With r²SCAN+rVV10, we obtain for Sn2GeI6 (Fdd2, orthorhombic) a unit cell volume of 2845 Å³ and a number of formula units Z of 8.

With r²SCAN, we obtain for CrU2Se6 (P21/c, monoclinic) a cell volume V (Z = 2) of 423.9 Å³.

Calculations on Ni4As3Bi (Pmm2, orthorhombic) with MACE-MPA-0 (machine-learned potential) yield a unit cell volume (Z = 1) of 126.4 Å³.

Calculations on Pt3Au (P4/mmm) with GGA-PBEsol yield a cell volume V of 62.02 Å³ and a number of formula units Z of 1.

Calculations on MgHg3RhNi (C2/m, monoclinic) with BLYP yield a cell volume of 266.9 Å³, a number of formula units Z of 2 and a volume per atom of 22.24 Å³.

With r²SCAN, we obtain for Zn8CrTa7O28 (P1, triclinic) a unit cell volume (44 atoms) of 540.3 Å³.

With MACE-MPA-0 (machine-learned potential), we obtain for In5NAs2Sb2 (R3m, rhombohedral) a volume of the conventional unit cell (hexagonal axes, 30 atoms) of 876.5 Å³.

Calculations on Cs3Hg2Br5Cl2 (I4/mmm) with r²SCAN+rVV10 yield a unit cell volume (24 atoms) of 857.3 Å³ and a volume per atom of 35.72 Å³.

Calculations on Nb8CuNi3Al12 (R-3m) with BEEF-vdW yield a unit cell volume (hexagonal axes) of 1090 Å³ and a number of formula units Z of 3.

Calculations on Y2MnO2Se2 (Cmc21, orthorhombic) with r²SCAN yield a volume of the unit cell (Z = 8) of 1032 Å³.

With GGA-PBEsol, we obtain for Na2ZnSnSTe3 (Cm, monoclinic) a unit cell volume (16 atoms) of 515.2 Å³.

Calculations on NaBiF4 (P3) with r²SCAN+rVV10 yield a volume of the conventional unit cell (Z = 3) of 232.2 Å³.

With r²SCAN, we obtain for WCr4Ga (F-43m, cubic) a conventional cell volume of 302.9 Å³ and a number of atoms in the cell of 24.

With GGA-PBEsol, we obtain for HgIn4Sb4Se (Cm, monoclinic) a cell volume V (20 atoms) of 673.0 Å³ and a volume per atom of 33.65 Å³.

Calculations on CuFe (P-6m2, hexagonal) with EAM (force field) yield a unit cell volume of 23.87 Å³ and a number of atoms in the cell of 2.

With rSCAN, we obtain for BiMoN3 (Ama2, orthorhombic) a cell volume (20 atoms) of 310.3 Å³ and a volume per atom of 15.51 Å³.